With HSE06, we obtain for ScInN2 in No. 123 (-2% biaxial strain in the (001) plane) a theoretical lowest direct band-gap energy E_dir of 2.214 eV. Calculations on Cr2AsO6 in No. 136 with r2SCAN+U yield a magnetic moment per atom of 0.56 μB/atom. With HSE06+D3, we obtain for Nb4O5I10 in No. 3 a V/N of 29.1 Å³/atom. Calculations on LiBe2AlO4 in I-4 with HSE06 yield a theoretical direct band gap of 7.77 eV.